First-principles data

Task: estimate the r2SCAN meta-GGA result for Ag₄Au₄Te in I4/mmm, No. 139.
Answer: volume 19 Å³ per atom